1. Ca2Ge3InIr2 [Cm]: r2SCAN elastic modulus c46 2.9 GPa
2. Al2In4Sr3 [C2/m]: r2SCAN elastic modulus c46 -5.7 GPa
3. Cr2MnFeN [P4/mmm]: r2SCAN elastic modulus c11 305 GPa, elastic modulus c12 83.9 GPa, elastic modulus c13 48.2 GPa, elastic modulus c33 279 GPa, elastic modulus c44 91.7 GPa, elastic modulus c66 127 GPa
4. ZnSiAsP [Cc]: r2SCAN elastic modulus c46 -0.4 GPa
5. Mo2(PO4)3 [P1]: r2SCAN+U elastic modulus c11 105 GPa, elastic modulus c12 13.5 GPa, elastic modulus c13 44.8 GPa, elastic modulus c22 100 GPa, elastic modulus c23 45.0 GPa, elastic modulus c33 69.0 GPa
6. GaLa3O6 [Cmc2_1]: r2SCAN elastic modulus c11 193 GPa, elastic modulus c12 75.0 GPa, elastic modulus c13 89.7 GPa, elastic modulus c22 191 GPa, elastic modulus c23 91.1 GPa, elastic modulus c33 230 GPa
7. LiCrP2O7 (lithium chromium pyrophosphate) [P2_1]: r2SCAN+U and HSE06 elastic modulus c11 164 GPa, elastic modulus c12 47.1 GPa, elastic modulus c13 54.4 GPa, elastic modulus c22 134 GPa, elastic modulus c23 59.4 GPa, elastic modulus c33 143 GPa
8. CoCrF6 [P-1]: r2SCAN+U elastic modulus c24 30.1 GPa, elastic modulus c25 0.5 GPa, elastic modulus c26 -5.0 GPa, elastic modulus c34 -2.2 GPa, elastic modulus c35 1.6 GPa, elastic modulus c36 -2.5 GPa